First-principles data

Ba3BiO [Pm-3m] by GGA-PBE => unit-cell volume (5 atoms) 164.5 Å³
AlIn2P2Sb [I-4m2] by r²SCAN => unit-cell volume 318.2 Å³, number of formula units Z 2, volume per atom 26.51 Å³
RuCo2TiSi5 [P3m1] by r²SCAN => unit-cell volume 125.1 Å³, number of atoms in the cell 9
GaSc5N6 [P4/mmm] by r²SCAN => unit-cell volume (Z = 1) 134.3 Å³
ZrCaP2O8 [P-3m1] by GGA-PBEsol => unit-cell volume (Z = 1) 157.6 Å³, volume per atom 13.13 Å³
Cu2Sr3Si4 [C2/m] by r²SCAN => unit-cell volume (Z = 2) 407.2 Å³, volume per atom 22.62 Å³
Ti5MoN6 [P4/mmm] by r²SCAN => unit-cell volume (Z = 1) 115.0 Å³
Fr6O2IBr [P-6m2] by PET-MAD-S 1.6+D3(BJ) (machine-learned potential) => unit-cell volume 414.2 Å³, number of formula units Z 1, volume per atom 41.42 Å³
Ir4Pa2SrBa [P21/m] by r²SCAN => unit-cell volume 394.6 Å³, number of formula units Z 2
Nb2LiS4 [P-3m1] by r²SCAN => unit-cell volume (7 atoms) 124.3 Å³, volume per atom 17.76 Å³
HfSn2GeSi2N8 [Cm] by GGA-PBEsol => unit-cell volume 309.3 Å³, number of formula units Z 2
SnZnAu2Te4 [I-42m] by GGA-PBEsol => unit-cell volume (16 atoms) 494.4 Å³, volume per atom 30.90 Å³
SrB2O4 (strontium metaborate) [Pbcn] by r2SCAN0 => unit-cell volume 340.5 Å³, number of formula units Z 4
Tl2GeSe3 [P-1] by r2SCAN+rVV10 => unit-cell volume (12 atoms) 348.0 Å³
BiP3 [R3] by GGA-PBEsol => unit-cell volume (hexagonal axes) 277.0 Å³, number of atoms in the cell 12
MgTaRh2 [Fm-3m] by SG4 => unit-cell volume 240.9 Å³, number of atoms in the cell 16
Nb5CN4 [R-3m] by r²SCAN => unit-cell volume (hexagonal axes) 326.1 Å³, number of formula units Z 3
B11 AuTi by r²SCAN => unit-cell volume 67.32 Å³, number of atoms in the cell 4
In2Sb [P63/mmc] by GGA-PBEsol => unit-cell volume (6 atoms) 157.5 Å³
TiZr2Hf2O10 [R-3m] by GGA-PBEsol => unit-cell volume (hexagonal axes) 469.5 Å³, number of formula units Z 3
AlCdS2Cl [P2/m] by LDA => unit-cell volume 107.9 Å³, number of atoms in the cell 5, volume per atom 21.57 Å³
Zn2Hg3S5 [R3m] by Stillinger-Weber (force field) => unit-cell volume (hexagonal axes) 685.6 Å³, number of formula units Z 3
Co4WMoNb2Ta4 [Amm2] by r2SCAN+rVV10 => unit-cell volume 356.2 Å³, number of formula units Z 2, volume per atom 14.84 Å³
TaNbAsP [Imm2] by r²SCAN => unit-cell volume (8 atoms) 133.1 Å³, volume per atom 16.64 Å³